DFT (r2SCAN) run on Gd3YO6 (R-3), (12-32) surface finished: surface energy = 1.3 J/m2
DFT (r2SCAN) run on tetragonal Ta3O2(2 2 1) (P4/mmm, tetragonal) finished: surface energy = 2.0 J/m2
DFT (r2SCAN) run on orthorhombic LaFeO3 (Pnma), (121) surface (remark: perhaps lowered by a distortion) finished: surface energy = 1.1 J/m2
r2SCAN+rVV10 run on zincblende CuBr(1 1 0) finished: surface energy = 0.2 J/m2